Simulation summary

## Mn4As3 (manganese arsenide) (space group C2/m)
r2SCAN results
remark: not the ground state
net magnetic moment: 15.50 μB per formula unit

## HgSb2S4 (space group C2/m)
r2SCAN+D4 results
net moment per formula unit: 0.00 μB

## MnNb11O12 (manganese niobium oxide) (space group I4/mmm)
r2SCAN results
magnetic moment: 0.00 μB per formula unit

## VCo6Ge (vanadium cobalt germanide) (space group P4/mmm)
optB86b-vdW+SOC results
remark: another spin order may be lower
total magnetic moment: 4.40 μB per formula unit

## L10 PtFe (space group P4/mmm)
PBE results
total magnetic moment: 3.28 μB per formula unit

## CaLaRh2P2 (space group Imm2)
r2SCAN results
net moment: 0.00 μB/formula unit

## Cu2FeI4 (copper iron iodide) (space group I-42m)
PBEsol results
total spin moment: 0.00 μB per formula unit

## monoclinic TaS3
r2SCAN+rVV10 results
magnetic moment: 0.00 μB/formula unit